We ran r2SCAN on CsCl-type CoSi (space group Pm-3m) and found that its volume of the unit cell is 21.29 Å³ and its number of formula units Z is 1.
When trigonal BaCa2O3 (space group P-3m1, trigonal) is calculated with r2SCAN, the volume of the unit cell (6 atoms) is 96.24 Å³.
We ran r2SCAN on rhombohedral Mn6Be7 (space group R-3m, rhombohedral) and found that its volume of the unit cell (hexagonal axes, 39 atoms) is 390.0 Å³.
When tetragonal Tl2CdGeTe4 (space group I-42m, tetragonal) is calculated with r²SCAN+rVV10, the volume of the unit cell (Z = 2) is 506.2 Å³ and the volume per atom is 31.64 Å³.